Simulation summary

We ran DFT-r2SCAN on Mg2Ru2Si (magnesium ruthenium silicide) in P4/mbm and found that its field gradient Vzz (Mg) is 2.32 ×10²¹ V/m², its field gradient's asymmetry (Mg) is 0.72, its quadrupole coupling size (Mg) is 11.2 MHz, its highest NQR line (Mg) is 3.09 MHz, its field gradient Vzz (Ru) is -5.03 ×10²¹ V/m² and its field gradient's asymmetry (Ru) is 0.55.
When HoIrSi (holmium iridium silicide) in Pnma is calculated with DFT-r2SCAN, the reflectance (450 nm) is 41 %, the reflectance (550 nm) is 41 %, the reflectance (633 nm) is 41 % and the reflectance (650 nm) is 42 %.
When the 193Ir Mössbauer spectrum of Mg5IrAg4 in P4/mmm is calculated with DFT-r2SCAN, the isomer shift against Ir metal (Ir) is -0.32 mm/s.
When C21H23NO5S in P1 is calculated with r²SCAN+rVV10, the nearest neighbours (H–N) is 1.02 Å, the nearest neighbours (C–H) is 1.08 Å, the nearest neighbours (C–O) is 1.21 Å, the nearest neighbours (C–C) is 1.38 Å, the nearest neighbours (O–N) is 1.41 Å and the nearest neighbours (C–S) is 1.77 Å.
We ran DFT-r2SCAN on LiLaNiSn intermetallic in F-43m and found that its electrons per atom (filled shells, Sn 5s) is 1.3, its band centre from the valence band top (filled shells, Sn 5s) is -7.17 eV, its electrons per atom (filled shells, Sn 5p) is 3.2 and its band centre from the valence band top (filled shells, Sn 5p) is -1.99 eV.
When mobile holes (h⁺) in Cs2Li2TiO4 (cesium lithium titanium oxide) in P-1 is calculated with r²SCAN + spin-orbit coupling (remark: The holes are so heavy that they may hop rather than move in bands, which the calculation assumes), the Seebeck coefficient at 900 K (doping 1e+18 per cm³) is 817 μV/K, the Seebeck coefficient at 900 K (doping 1e+19 per cm³) is 618 μV/K, the Seebeck coefficient at 900 K (doping 1e+20 per cm³) is 420 μV/K and the Seebeck coefficient at 900 K (doping 1e+21 per cm³) is 223 μV/K.
We ran r²SCAN+rVV10 on In5As3S3 in Pmm2 and found that its highest phonon frequency is 378 cm-1, its highest longitudinal phonon frequency at gamma is 378 cm-1, its mean phonon frequency is 165 cm-1, its Debye temperature of the mean phonon frequency is 317 K, its widest phonon gap is 24 cm-1 and its zero point energy is 30.7 meV/atom.
We ran HSE06 + spin-orbit coupling on mobile holes (h⁺) in Ca2In2O5 (calcium indium oxide) in Ima2 and found that its Seebeck coefficient at 600 K (doping 1e+18 per cm³) is 613 μV/K, its Seebeck coefficient at 600 K (doping 1e+19 per cm³) is 415 μV/K, its Seebeck coefficient at 600 K (doping 1e+20 per cm³) is 217 μV/K and its Seebeck coefficient at 600 K (doping 1e+21 per cm³) is 45 μV/K.
When Sr2PdPt3Ga4 in P-4m2 is calculated with DFT-r2SCAN, the quadrupole coupling size (Pd) is 168 MHz and the highest NQR line (Pd) is 50.5 MHz.
When ordered Sr0.5Ca0.5NiP in P-3m1 is calculated with DFT-r2SCAN, the bulk modulus is 90 GPa.
We ran r²SCAN+U+rVV10 on VCl3 (vanadium trichloride) in R-3 (remark: in its own antiferromagnetic order) and found that its magnetic moment is 0.00 μB/atom.
We ran DFT-r2SCAN on CaCo2B2 (calcium cobalt boride) in Fddd and found that its interband ε2 (0.5 eV) is 41, its interband ε2 (0.75 eV) is 28, its interband ε2 (1 eV) is 38, its interband ε2 (1.25 eV) is 27, its interband ε2 (1.5 eV) is 27 and its interband ε2 (2 eV) is 20.
When La6CuIn3 in Pnnm is calculated with DFT-r2SCAN, the mean Bader charge (La) is 1.07 e, the mean Bader charge (Cu) is -1.58 e and the mean Bader charge (In) is -1.61 e.
We ran G0W0@r²SCAN (with r²SCAN's spin-orbit coupling added) on Pb3TiO6 (lead titanium oxide) in Cmc2_1 and found that its calculated least direct gap by G0W0 with spin-orbit coupling is 2.38 eV and its calculated excess of the least direct gap over the band gap by G0W0 with spin-orbit coupling is 0.18 eV.
When Ba2Ag2ZnO2Se2 in I4/mmm is calculated with DFT-r2SCAN, the bulk over shear modulus is 1.98, the longitudinal sound speed is 4.09 km/s, the transverse sound speed is 2.25 km/s, the mean sound speed is 2.50 km/s, the Debye temperature is 274 K and the minimum lattice thermal conductivity is 0.65 W/(m K).
When CdGa2Se3S in P1 is calculated with DFT-HSE06, the calculated band gap is 2.62 eV.
When MnSn2F6 in C2/c is calculated with r²SCAN+U, the sizes of spin moments (with spin-orbit coupling, Mn) is 4.19 μB and the net spin moment (with spin-orbit coupling) is 5.00 μB per formula unit.
When ordered Hf0.5Zr0.5VGe in I4mm is calculated with MACE-MPA-0 (machine-learned potential), the shear modulus (Hill average) is 70.84 GPa, the Young's modulus (Hill average) is 182.3 GPa, the elastic constant C11 is 181.5 GPa, the elastic constant C12 is 125.0 GPa, the elastic constant C13 is 102.6 GPa and the elastic constant C33 is 271.5 GPa.
We ran DFT-r2SCAN on Tl2Mn2InS6 in C2/m and found that its nearest neighbours (Mn–S) is 2.41 Å, its nearest neighbours (In–S) is 2.62 Å and its nearest neighbours (Tl–S) is 3.13 Å.
When Ni3Si2O5(OH)4 (1:1 nickel phyllosilicate) in P31m is calculated with r²SCAN+U+rVV10, the other spins edge below the valence band top is 0.93 eV and the other spins edge above the conduction band bottom is 0.09 eV.
We ran r²SCAN+rVV10 on RbKHgO (rubidium potassium mercury oxide) in Imm2 and found that its electron effective mass is 0.95 m_e.
We ran DFT-r2SCAN on a random alloy of ZnAl0.25Ga1.75O4 in Fd-3m and found that its formation energy is -2.12 eV/atom.
In the lab, Y3Sc2Al3O12 (Ia-3d) shows a refractive index of 1.86 (garnet, at 1060 nm). When Y3Sc2Al3O12 garnet is calculated with r²SCAN shifted to the HSE06 gap, the refractive index at long wavelengths is 1.85, the electronic permittivity is 3.43, the refractive index at 589 nm is 1.88, the Abbe number is 53, the onset of direct absorption at 1 per μm is 6.37 eV and the calculated onset above band gap is 0.26 eV.
When MoCoNi3 in Cm is calculated with DFT-r2SCAN, the mean Bader basin volume (Mo) is 13.0 Å³, the mean Bader basin volume (Co) is 10.9 Å³ and the mean Bader basin volume (Ni) is 11.1 Å³.